First-principles data

| Crystal | Symmetry | Theory | Result |
|---|---|---|---|
| Sc4SiPSe2 | P2/m | r²SCAN | bulk resistivity times mean free path along the axis where the product is largest 25.8 ×10⁻¹⁶ Ω m² |
| Sn3GaTi5 | P63/mcm | r²SCAN | ΔE_f -0.49 eV/atom |